Li4Al3NbO8 in No. 194 was studied in DFT (r2SCAN), where its mean screening shift of O 1s equals 2.13 eV.